r2SCAN+rVV10 gives trigonal InSb₃F₁₈ (P3̄c1, No. 165) a phonon cutoff frequency of 728 cm^-1, a mean phonon frequency of 308 cm^-1, a Debye temperature θD from the average phonon frequency of 591 K, a widest gap in the phonon density of states of 70 cm^-1, a zero-point energy of 57.3 meV per atom and a mass-specific isochoric heat capacity at 298 K of 0.537 J g⁻¹ K⁻¹. SevenNet-l3i5 (machine-learned potential) gives NpRu2Ge2 (I4/mmm) a formation energy of -0.3 eV atom⁻¹. r2SCAN with spin–orbit coupling gives monoclinic AgBiGe₂S₆ (C2/c, No. 15) a SOC-corrected r2SCAN band gap of 1.15 eV. r2SCAN+rVV10 gives Sr3AsBrCl2 (P4/mmm) a mh (∥ ab) of 0.77 m_0 and a c-axis hole mass mh,c of 0.30 m_0. r2SCAN+U gives tetragonal BiCrHfO₆ (P4₂nm, No. 102) an avg. spin mag. moment per Cr (own + induced) of 3 μB. r²SCAN predicts that orthorhombic Mg₃RhCu (Cmcm, No. 63) has a bare Drude plasma energy of 5.75 eV, a minimum Drude plasma frequency over polarization directions of 4.68 eV, a lowest-energy plasmon of 12.87 eV, a −Re(ε)/Im(ε) at a wavelength of 633 nm of 0.56, a solar-weighted absorptance of an optically thick sample of 30 % and a luminous transmittance T_lum for a 10 nm thin film of 33 %. LDA gives monoclinic In₅Ga₃TeSe₇ (Pm, No. 6) (remark: doubtful: it includes the strain energy of another functional's geometry) a formation energy of -0.5 eV atom⁻¹. r2SCAN+rVV10 shifted to the HSE06 gap predicts that monoclinic C₁₃H₁₇ClN₄O₄ (P2₁, No. 4) has a static refractive index n(0) of 1.72, an optical permittivity ε_opt of 2.94, a refractive index at 589 nm of 1.75, a long-wavelength Δn of 0.244, a Δn at 589 nm of 0.277 and an Abbe number of 28.